Holes in 3R-WS2 was studied in PBEsol on HSE06 bands (remark: The mobility isn't shown to be converged with the carriers' mesh of wavevectors), where its effective DOS N_eff (T = 300 K) equals 1.2 ×10¹⁹ per cm³, its modeled Seebeck coefficient at a carrier concentration of 1 × 10¹⁸ cm⁻³ and 300 K equals 390 μV/K, its PF_max (model, 300 K) equals 31 μW/(cm K²), its electronic dielectric constant equals 10.0 and its static relative permittivity equals 10.0.